Calculations on CuBaP [P-6m2, no. 187] with DFT (r2SCAN) yield a highest electromechanical coupling k² in the thickness-shear mode of 1.0 %, a highest e$_{31}$,f under substrate clamping of 0.36 C/m² and a max. energy harvesting FoM of 0.77 GPa.